Calculated properties

DFT-r2SCAN predicts that LaF$_3$ (P6$_3$cm, #185) (remark: has imaginary modes) has an electronic permittivity of 2.76, an ionic permittivity of 12.2, a refractive index of 1.66, a birefringence of 0.004, a reflectance below the gap of 0.062 and an electronic polarisability of 4.83 Å³ per formula unit. In the lab, LaF3 (P-3c1) shows a refractive index of 1.6 (single crystal, at 550 nm, birefringent).
DFT-HSE06 predicts that ScAl3N4 (Cm) has an electronic permittivity of 4.63, a refractive index of 2.15, a birefringence of 0.049, a reflectance below the gap of 0.134 and an electronic polarisability of 11.9 Å³ per formula unit.
DFT-HSE06 predicts that Ga$_2$Ba$_3$N$_4$ (Pnna, #52) has an electronic permittivity of 5.88, a refractive index of 2.43, a birefringence of 0.102, a reflectance below the gap of 0.173 and an electronic polarisability of 24.2 Å³ per formula unit.
DFT-HSE06 predicts that stannite ZnCu$_2$GeS$_4$ (I$\bar{4}$2m, #121) has an electronic permittivity of 6.46, a lowest optical vibration at Γ of 82 cm⁻¹ and a highest vibration at Γ, with the longitudinal shift of 405 cm⁻¹. Experimentally, ZnCu2GeS4 (phase not stated) has an electronic permittivity of 6.3 (Sellmeier extrapolation to infinite wavelength, spectroscopic ellipsometry).
DFT-HSE06 gives MgGeF$_6$ (Fm$\bar{3}$m, #225) an electronic permittivity of 1.85, a refractive index of 1.36, a birefringence of 0.000, a reflectance below the gap of 0.023 and an electronic polarisability of 5.61 Å³ per formula unit.
DFT-HSE06 gives BiScSe3 (R3m) an electronic permittivity of 9.94, a refractive index of 3.15, a birefringence of 0.536, a reflectance below the gap of 0.269 and an electronic polarisability of 23.6 Å³ per formula unit.
r2SCAN and r2SCAN+rVV10 gives In$_2$Au$_2$Se$_3$S (C2, #5) an electronic permittivity of 7.97, an ionic permittivity of 4.69, a refractive index of 2.82, a birefringence of 0.097, a reflectance below the gap of 0.227 and an electronic polarisability of 34.5 Å³ per formula unit.
r2SCAN and r2SCAN+rVV10 gives CdK$_4$Br$_6$ (R$\bar{3}$c, #167) an electronic permittivity of 2.87, an ionic permittivity of 3.37, a refractive index of 1.70, a birefringence of 0.005, a reflectance below the gap of 0.067 and an electronic polarisability of 32.6 Å³ per formula unit.
DFT-r2SCAN gives chalcopyrite GaCuTe$_2$ an electronic permittivity of 11.68, a lowest optical vibration at Γ of 60 cm⁻¹, a highest vibration at Γ, with the longitudinal shift of 215 cm⁻¹ and a polar coupling factor 1/ε∞ − 1/ε0 of 0.0117. Experimentally, GaCuTe2 (I-42d) has an electronic permittivity of 8 (298 K, from refractive index squared).
DFT-HSE06 predicts that VNi$_2$AgS$_4$ (P$\bar{4}$2m, #111) has an electronic permittivity of 10.3, a refractive index of 3.21, a birefringence of 1.241, a reflectance below the gap of 0.275 and an electronic polarisability of 29.9 Å³ per formula unit.
r2SCAN and r2SCAN+rVV10 gives Mg$_5$TeSe$_4$ (I$\bar{4}$m2, #119) an electronic permittivity of 4.42, an ionic permittivity of 2.38, a refractive index of 2.10, a birefringence of 0.000, a reflectance below the gap of 0.126 and an electronic polarisability of 34.9 Å³ per formula unit.
r2SCAN+U gives Mg$_2$SiO$_4$ (Fd$\bar{3}$m, #227) an electronic permittivity of 2.90, a lowest optical vibration of 209 cm⁻¹, a highest vibration at Γ, with the longitudinal shift of 976 cm⁻¹ and a width of negative permittivity between 770 and 1250 cm⁻¹ of 161.7 cm⁻¹.
DFT-HSE06 gives InAgS$_2$ (R$\bar{3}$m, #166) an electronic permittivity of 8.21, a refractive index of 2.87, a birefringence of 0.045, a reflectance below the gap of 0.233 and an electronic polarisability of 13.4 Å³ per formula unit. Measurements on InAgS2 (chalcopyrite, I-42d) find a refractive index of 2.5.
r2SCAN+U and HSE06 predicts that selenate jarosite KFe$_3$Se$_2$O$_{14}$H$_6$ has an electronic permittivity of 3.24, an ionic permittivity of 4.91, a refractive index of 1.80, a birefringence of 0.076, a reflectance below the gap of 0.082 and an electronic polarisability of 28.5 Å³ per formula unit.
r2SCAN+U and HSE06 predicts that Mg2MnWO6 (R3, rhombohedral) has an electronic permittivity of 4.25, an ionic permittivity of 12.1, a refractive index of 2.06, a birefringence of 0.012, a reflectance below the gap of 0.120 and an electronic polarisability of 13.5 Å³ per formula unit.
DFT-HSE06 gives AgLaSrSe$_2$S (Cmcm, #63) an electronic permittivity of 6.13, a refractive index of 2.48, a birefringence of 0.097, a reflectance below the gap of 0.180 and an electronic polarisability of 23.5 Å³ per formula unit.
DFT-r2SCAN gives PtSi$_3$As$_2$ (P1, #1) an electronic permittivity of 18.8, an ionic permittivity of 1.87, a refractive index of 4.34, a birefringence of 0.294, a reflectance below the gap of 0.391 and an electronic polarisability of 22.8 Å³ per formula unit.
r2SCAN+U and HSE06 gives Mo$_3$Ca$_2$O$_8$ (P$\bar{1}$, #2) an electronic permittivity of 4.56, an ionic permittivity of 8.67, a refractive index of 2.14, a birefringence of 0.484, a reflectance below the gap of 0.131 and an electronic polarisability of 22.6 Å³ per formula unit.
DFT-HSE06 gives BiP$_3$O$_9$ (P2$_1$/c, #14) an electronic permittivity of 2.92, a refractive index of 1.71, a birefringence of 0.033, a reflectance below the gap of 0.069 and an electronic polarisability of 16.0 Å³ per formula unit.
DFT-HSE06 gives Sr$_2$Ge (Fm$\bar{3}$m, #225) an electronic permittivity of 9.44, a refractive index of 3.07, a birefringence of 0.000, a reflectance below the gap of 0.259 and an electronic polarisability of 19.7 Å³ per formula unit.
DFT-r2SCAN predicts that SrSnTa2O7 (I-4m2) (remark: has imaginary modes) has an electronic permittivity of 5.05, a refractive index of 2.25, a birefringence of 0.044, a reflectance below the gap of 0.147, an electronic polarisability of 22.4 Å³ per formula unit and a highest polar longitudinal frequency of 771 cm-1.
DFT-r2SCAN predicts that PtNa$_2$C$_2$ (P$\bar{3}$m1, #164) has an electronic permittivity of 9.46, an ionic permittivity of 3.77, a refractive index of 3.07, a birefringence of 2.395, a reflectance below the gap of 0.259 and an electronic polarisability of 15.9 Å³ per formula unit.
DFT-r2SCAN gives Zn$_3$Se$_2$S (Cc, #9) an electronic permittivity of 6.08, an ionic permittivity of 3.12, a refractive index of 2.47, a birefringence of 0.002, a reflectance below the gap of 0.179 and an electronic polarisability of 19.5 Å³ per formula unit.
DFT-HSE06 gives PrTlTe$_2$ (R$\bar{3}$m, #166) an electronic permittivity of 8.73, a refractive index of 2.96, a birefringence of 0.018, a reflectance below the gap of 0.244 and an electronic polarisability of 25.0 Å³ per formula unit.